Calculated properties

Q: What does r²SCAN give for CaIrGa3 (I4mm)?
A: The Fermi-level DOS including spin-orbit effects is 0.46 per eV per atom.

Q: What does r²SCAN give for Pd8PtBi2 (Immm)?
A: The Fermi-level DOS including spin-orbit effects is 0.68 per eV per atom.

Task: estimate the r²SCAN result for ordered V2W0.5Mo2.5 (P4/mmm).
Answer: Fermi-level DOS including spin-orbit effects 0.55 per eV per atom

Q: What does r2SCAN+rVV10 give for SiAs2Te4 (R-3m)?
A: The Fermi-level DOS including spin-orbit effects is 0.04 per eV per atom.

Q: What does r²SCAN give for Sr3AuIn3 (C2/m)?
A: The Fermi-level DOS including spin-orbit effects is 0.61 per eV per atom.

Q: What does r2SCAN+rVV10 give for Ba3CrU2S9 (P-3m1)?
A: The Fermi-level DOS including spin-orbit effects is 0.27 per eV per atom.

Task: estimate the r²SCAN result for Au8In2Sb (C2/m).
Answer: Fermi-level DOS including spin-orbit effects 0.29 per eV per atom

Task: estimate the r²SCAN result for LaPdSnGe (Cmcm).
Answer: Fermi-level DOS including spin-orbit effects 0.38 per eV per atom